{"formula": "Ni3As2Se", "sg": "P63/mmc", "case": "spin-orbit: if heavy", "xc": "r²SCAN", "resistivity at 300 K of a square wire 8 nm wide in r2SCAN, with any correction for spin-orbit coupling [μΩ cm]": 30.7}
{"formula": "Nb₂CAs MAX phase", "xc": "r²SCAN", "resistivity at 300 K of a square wire 8 nm wide in r2SCAN, with any correction for spin-orbit coupling [μΩ cm]": 25.9, "Drude lifetime of the electrons at 300 K in r2SCAN, with any correction for spin-orbit coupling [fs]": 10.3, "phonon-limited resistivity at 77 K by Ziman's formula in r2SCAN, with any correction for spin-orbit coupling [μΩ cm]": 1.85, "plasma energy in r2SCAN, with any correction for spin-orbit coupling [eV]": 5.13, "rise of the phonon-limited resistivity with temperature at 300 K in r2SCAN, with any correction for spin-orbit coupling [% per K]": 0.411, "ratio of the highest to the lowest resistivity by direction in r2SCAN, with any correction for spin-orbit coupling": 1.37}
{"formula": "Ni₂LiP₂", "sg": "I4/mmm", "case": "spin-orbit: if heavy", "xc": "r²SCAN", "resistivity at 300 K of a square wire 8 nm wide in r2SCAN, with any correction for spin-orbit coupling [μΩ cm]": 34.1}